Simulation summary

Sr3ScP3 [P21/c, no. 14], P vacancy, at (0.38, 0.08, 0.66) on a 4e lattice site by r2SCAN+rVV10 with HSE06 band edges -> number of unpaired electrons in the +3 charge state 0.00, number of unpaired electrons in the +2 charge state 1, number of unpaired electrons in the +1 charge state 0.00, number of unpaired electrons in the 0 charge state 1
α-FeP4 [P21/c], Se on P's site, site 4e at 0.07 0.72 0.86 by r2SCAN with HSE06 band edges (remark: further charges may be stable) -> number of unpaired electrons in the +1 charge state 0.00, number of unpaired electrons in the 0 charge state 1
C-type yttrium sesquioxide, Y-site Ca, 8a site at (0, 0, 0) by r2SCAN with HSE06 band edges (remark: further charges may be stable) -> number of unpaired electrons in the 0 charge state 1, number of unpaired electrons in the -1 charge state 0.00
MgZnSe2 [R3m], Se on Zn's site by r2SCAN+rVV10 with HSE06 band edges -> number of unpaired electrons in the +2 charge state 0.00, number of unpaired electrons in the +1 charge state 1, number of unpaired electrons in the 0 charge state 0.00, number of unpaired electrons in the -1 charge state 1, number of unpaired electrons in the -2 charge state 0.00
La4Si2O7Se3 [I41/amd, no. 141], La-site vanadium, 16h site at (0, 0.01, 0.33) by r2SCAN with HSE06 band edges -> number of unpaired electrons in the 0 charge state 2, number of unpaired electrons in the -1 charge state 3, number of unpaired electrons in the -2 charge state 4
Cd4SeS3 [R3m], N on S's site, site 3a at 0 0 0.06 by r2SCAN+rVV10 with HSE06 band edges (remark: further charges may be stable) -> number of unpaired electrons in the 0 charge state 1, number of unpaired electrons in the -1 charge state 0.00
Mg3Si6P8 [P4332, no. 212], Mg vacancy, 8c site (0.49, 0.49, 0.49) by r2SCAN with HSE06 band edges (remark: further charges may be stable) -> number of unpaired electrons in the +1 charge state 1, number of unpaired electrons in the 0 charge state 2, number of unpaired electrons in the -1 charge state 1, number of unpaired electrons in the -2 charge state 0.00
Ge2ON2 [Cmc21, no. 36], Ge antisite on the N site by r2SCAN with HSE06 band edges -> number of unpaired electrons in the +3 charge state 0.00, number of unpaired electrons in the 0 charge state 1, number of unpaired electrons in the -1 charge state 0.00
spinel zinc gallium oxide [Fd-3m, no. 227], Zn antisite on the Ga site by r2SCAN with HSE06 band edges (remark: further charges may be stable) -> number of unpaired electrons in the 0 charge state 1, number of unpaired electrons in the -1 charge state 0.00
YCuSe2 [P2/m, no. 10], Y-site Zr, Wyck. 1f, x/a = 0, y/b = 0.5, z/c = 0.5 by r2SCAN with HSE06 band edges -> number of unpaired electrons in the +1 charge state 0.00, number of unpaired electrons in the 0 charge state 1
Ba2PtZrO6 [Fm-3m, no. 225], Zr-site Nb by r2SCAN with HSE06 band edges (remark: further charges may be stable) -> number of unpaired electrons in the +1 charge state 0.00, number of unpaired electrons in the 0 charge state 1
sillenite Bi12TiO20, O-site N, 8c site (0.19, 0.19, 0.19) by r2SCAN with HSE06 band edges -> number of unpaired electrons in the +2 charge state 1, number of unpaired electrons in the +1 charge state 0.00, number of unpaired electrons in the -1 charge state 0.00